{"formula": "BaSnHf2O6", "sg": "Pmm2, orthorhombic", "xc": "MACE-MPA-0+D3(BJ) (machine-learned potential)", "cell volume [Å³]": 145.9, "number of atoms in the cell": 10}
{"formula": "C10H14O4Pt", "sg": "P-1, triclinic", "xc": "HSE06+D3", "cell volume [Å³]": 271.1, "number of formula units Z": 1}
{"formula": "MgCdS2", "sg": "Cm", "xc": "r2SCAN meta-GGA", "cell volume (16 atoms) [Å³]": 383.0}
{"formula": "NbV5In2", "sg": "I4/mmm, tetragonal", "xc": "HSE06 hybrid DFT", "cell volume (Z = 2) [Å³]": 250.4}